* BaPdMnGa in R3m, no. 160: DFT-PBEsol elastic constant C12 45.41 GPa, elastic constant C13 16.33 GPa, elastic constant C33 73.99 GPa, elastic constant C44 9.65 GPa, largest spin moment on one atom 3.488 μB, Poisson's ratio (Hill average) 0.303
* L12 TiCo₃ in Pm3̄m, no. 221: DFT-r2SCAN (remark: doubtful) elastic constant C12 190.5 GPa, elastic constant C44 138.4 GPa, largest spin moment on one atom 1.270 μB, Poisson's ratio (Hill average) 0.363